L12 MnPt3 (space group Pm-3m, no. 221) by DFT (r2SCAN) → total magnetic moment 4.63 μB per formula unit
CaPbCl6 (space group P312) by r2SCAN+rVV10 → total spin moment 0.00 μB per formula unit
LiCu3SiTe4 (space group P-43m) by DFT-PBEsol → total magnetic moment per formula unit 0.00 Bohr magnetons
FeGa2Sn (space group P4/mmm) by DFT (r2SCAN) (remark: the magnetic order is undecided) → magnetic moment 2.42 μB/formula unit
TeTi2 (space group C2/m, no. 12) by DFT-PBEsol → total magnetic moment per formula unit 0.00 Bohr magnetons
Cr5S6Zn (space group P-31m, no. 162) by DFT (r2SCAN) (remark: the magnetic order is undecided) → net magnetic moment 4.11 μB per formula unit
L12 Fe3Ga (space group Pm-3m, no. 221) by LDA (VWN) → total magnetic moment 6.78 μB/formula unit
H6Mn2Sr (space group P6/mmm, no. 191) by r2SCAN+SOC (remark: other calculations of this phase find no net moment) → net moment per formula unit 7.24 μB
FePt5 (space group Cmmm, no. 65) by r2SCAN+rVV10 → net moment 5.21 μB/formula unit
Nd2CuO4 (space group I4/mmm) by DFT (r2SCAN) (remark: other calculations of this phase find no net moment) → magnetic moment 5.75 μB per formula unit
BaO6Ru2Sr (space group Imm2, no. 44) by revPBE (remark: another spin order may be lower) → total spin moment 3.69 μB/formula unit
Br3CrRb (space group P2_1/c, no. 14) by r2SCAN+rVV10 → magnetic moment 0.00 μB/formula unit